When Y₂Au₂Zn₂Hg in C2/m, No. 12 is calculated with hybrid DFT (HSE06), the cell volume V is 290.6 Å³ and the number of formula units Z is 2.

When La₃SnC in I4mm, No. 107 is calculated with MACE-MPA-0 (machine-learned potential) (remark: doubtful: it relaxed to a cell whose proportions differ from the given one's by over 8%), the volume of the conventional unit cell (Z = 2) is 286.6 Å³.

When discandium carbide in P3̄m1, No. 164 is calculated with DFT-PBEsol, the cell volume is 52.65 Å³ and the number of atoms in the cell is 3.

We ran Stillinger-Weber (force field) on Hg₃Se₂Te in P31m, No. 157 and found that its conventional cell volume is 358.8 Å³ and its number of formula units Z is 2.

We ran DFT (r2SCAN) on ZrPtGe in F4̄3m, No. 216 and found that its conventional cell volume is 234.8 Å³ and its number of atoms in the cell is 12.

We ran DFT-PBEsol on PdCo₂Pt₅Ni₂ in P2/m, No. 10 and found that its unit cell volume (10 atoms) is 133.1 Å³ and its volume per atom is 13.31 Å³.

When NiCu₂Sn₄ in C2/m, No. 12 is calculated with PET-OMat-S (machine-learned potential), the unit cell volume is 279.1 Å³, the number of atoms in the cell is 14 and the volume per atom is 19.94 Å³.

When α-AgVO3 in C2/c is calculated with DFT (r2SCAN), the volume of the unit cell (Z = 8) is 576.8 Å³.

When Ca₃Cu₄Sn₄ in Immm, No. 71 is calculated with DFT (r2SCAN), the volume of the unit cell (22 atoms) is 471.0 Å³.

When CoIr₃Sb₄Te₄ in R3, No. 146 is calculated with r2SCAN+rVV10, the unit cell volume (hexagonal axes, 36 atoms) is 778.4 Å³.

We ran SevenNet-0+D3(BJ) (machine-learned potential) on CuAuClI in Pmm2 and found that its cell volume is 91.42 Å³ and its number of atoms in the cell is 4.

We ran HSE12s on Ca₄Ir₄Si₃Ge in R3, No. 146 and found that its unit-cell volume (hexagonal axes, 36 atoms) is 768.0 Å³.

When Bi₂Ga₄O₉ in Pbam, No. 55 is calculated with r2SCAN+rVV10, the volume of the unit cell (30 atoms) is 385.5 Å³ and the volume per atom is 12.85 Å³.

When CdZnTe₂ in P4̄m2, No. 115 is calculated with DFT (r2SCAN), the unit cell volume is 127.4 Å³, the number of formula units Z is 1 and the volume per atom is 31.84 Å³.

When Co₂Pt₃Ni₄ in C2/m, No. 12 is calculated with PET-OMat-S (machine-learned potential), the volume of the conventional unit cell is 226.0 Å³ and the number of formula units Z is 2.

We ran DFT (r2SCAN) on Ca₈PtZn₂ in C2/m, No. 12 and found that its volume of the unit cell (Z = 2) is 674.5 Å³.

We ran DFT-PBEsol on Pd4In3Sn in R3 and found that its unit cell volume (hexagonal axes, 24 atoms) is 422.4 Å³.

When YCdCu in I4mm, No. 107 is calculated with DFT (r2SCAN), the volume of the unit cell (6 atoms) is 124.1 Å³.

When MgTiIrGa in F4̄3m, No. 216 is calculated with DFT-PBEsol, the cell volume V is 235.5 Å³ and the number of atoms in the cell is 16.

We ran DFT (LDA) on CdBiSbF8 in Cm (remark: doubtful: it relaxed to a cell whose proportions differ from the given one's by over 8%) and found that its conventional cell volume is 299.1 Å³ and its number of atoms in the cell is 22.

We ran r2SCAN-L on CdBi₂HfO₆ in R3, No. 146 and found that its conventional cell volume (hexagonal axes, Z = 3) is 441.8 Å³.

We ran AM05 on Sc2GaN3 in Cmc21 and found that its cell volume is 299.8 Å³ and its number of atoms in the cell is 24.

When Pd₈Be in Fm3̄m, No. 225 is calculated with DFT (r2SCAN), the cell volume is 523.1 Å³, the number of formula units Z is 4 and the volume per atom is 14.53 Å³.

When Ce₄TiO₄Se₄ in C2/m, No. 12 is calculated with DFT (r2SCAN), the cell volume V (26 atoms) is 548.6 Å³.

We ran DFT-PBEsol on ZnTe in R3m and found that its conventional cell volume (hexagonal axes, Z = 18) is 1007 Å³ and its volume per atom is 27.98 Å³.

When Cu₄ZnCdSi₂S₄Se₄ in P1, No. 1 is calculated with MACE-MPA-0 (machine-learned potential), the unit cell volume (16 atoms) is 332.3 Å³ and the volume per atom is 20.77 Å³.

We ran r2SCAN+rVV10+SOC on Cd₄HgSeTe₄ in I4̄m2, No. 119 and found that its unit cell volume is 664.8 Å³ and its number of formula units Z is 2.

When YInOSe₂ in P4/nmm, No. 129 is calculated with DFT (LDA), the volume of the conventional unit cell (10 atoms) is 201.7 Å³.

We ran BEEF-vdW on Nb₅Sn in Cmmm, No. 65 and found that its unit-cell volume (Z = 2) is 224.5 Å³.

We ran DFT-PBE on silver diphosphide in P2₁/c, No. 14 and found that its unit cell volume is 231.5 Å³ and its number of formula units Z is 4.

When HfCrN₂ in P3̄m1, No. 164 is calculated with DFT-PBE, the unit cell volume is 42.64 Å³ and the number of atoms in the cell is 4.

We ran DFT (LDA) on ordered Ca₂Sb₀.₅As₀.₅ in P4/mmm, No. 123 and found that its unit cell volume (6 atoms) is 173.4 Å³ and its volume per atom is 28.91 Å³.